Simulation summary

optB88-vdW run on As3In4N (Pmm2, #25) finished: volume of the conventional unit cell = 207.1 Å³, number of atoms in the cell = 8, volume per atom = 25.89 Å³
r²SCAN run on AcCsF6Rb2 (C2/m, #12) finished: cell volume (Z = 2) = 505.4 Å³